Simulation summary

Positive charge carriers (holes) in SrTa2O6 [P-31m] was studied in r2SCAN + spin-orbit coupling, where its (PF/τ)_max (300 K) equals 22 ×10¹⁰ W/(m K² s), its (PF/τ)_max (600 K) equals 33 ×10¹⁰ W/(m K² s) and its (PF/τ)_max (900 K) equals 34 ×10¹⁰ W/(m K² s). Within r²SCAN, Ba3Au3In8 [Immm] is found to have a Ba 5p PDOS per atom integrated over occupied states of 6.0, a centre of gravity of the occupied Ba 5p states with respect to the Fermi energy of -13.99 eV, an Au 5d PDOS per atom integrated over occupied states of 9.7, a centre of gravity of the occupied Au 5d states with respect to the Fermi energy of -4.81 eV, an In 5s PDOS per atom integrated over occupied states of 1.3 and a centre of gravity of the occupied In 5s states with respect to the Fermi energy of -5.60 eV. Within r²SCAN, RuO2F2 [P41212] is found to have a plasma frequency of 1.70 eV, a root mean square (RMS) electron velocity on the Fermi surface of 1.83 ×10⁵ m/s, a product of electrical resistivity ρ and carrier mean free path λ of 37.5 ×10⁻¹⁶ Ω m², a minimum plasma frequency of 1.17 eV, a largest intraband plasma frequency of 2.43 eV and a ρλ product along the best axis of 19.8 ×10⁻¹⁶ Ω m². KLaMgS3 [Pnma] was studied in r2SCAN+rVV10, where its K 3p PDOS per atom integrated over occupied states equals 6.0, its centre of gravity of the occupied K 3p states with respect to the top of the valence band equals -12.81 eV, its La 5d PDOS per atom integrated over occupied states equals 1.8, its La 4f PDOS per atom integrated over occupied states equals 0.2, its centre of gravity of the occupied La 4f states with respect to the top of the valence band equals -1.04 eV and its S 3p PDOS per atom integrated over occupied states equals 5.1. Within r2SCAN+U, La2CoGeO6 [P21/c] (at T = 300 K) is found to have a phonon thermal conductivity in the a direction inside one 100 nm grain of 3.2 W/(m·K), a lattice thermal conductivity along the b axis within a single 100 nm grain of 2.9 W/(m·K) and an intragrain lattice thermal conductivity along c for a grain size of 100 nm of 2.9 W/(m·K). Within r²SCAN, SrWO2N [P1] is found to have a shortest W–N distance of 1.85 Å, a shortest W–O distance of 1.93 Å and a shortest Sr–O distance of 2.70 Å. MnP2 [Pnnm] was studied in r²SCAN, where its largest local moment equals 1.68 Bohr magnetons, its μ_0M equals 0.00 T, its unsigned degree of spin polarisation at E_F equals 0.00 % and its energy of the lowest non-ferromagnetic order relative to the ferromagnetic state equals -48 meV per magnetic atom. Within r2SCAN + spin-orbit coupling, positive charge carriers (holes) in Zn2ScSbO6 [R3] is found to have a (PF/τ)_max (300 K) of 20 ×10¹⁰ W/(m K² s), a (PF/τ)_max (600 K) of 32 ×10¹⁰ W/(m K² s) and a (PF/τ)_max (900 K) of 33 ×10¹⁰ W/(m K² s). Al_{Sn} in ordered BeSn0.5Si0.5As2 [I-4] (in the growth limit that most favours this defect) was studied in r2SCAN with HSE06 band edges, where its formation energy with the Fermi level at midgap equals -0.15 eV. Within r²SCAN, Sc6Sn2C [Fm-3m] is found to have a formation energy per atom of -0.69 eV per atom. diaspore (AlO(OH)) [Pnma] was studied in derived from diffusion Monte Carlo on cohesion (with LDA's fixed nodes) and from the RPA on formation and cohesion (on r2SCAN's orbitals), where its cohesive-energy deficit in the random-phase approximation (RPA) equals 0.27 eV per atom. BaSrGeS4 [P21/m] was studied in r2SCAN+rVV10, where its electron effective mass equals 1.10 m0.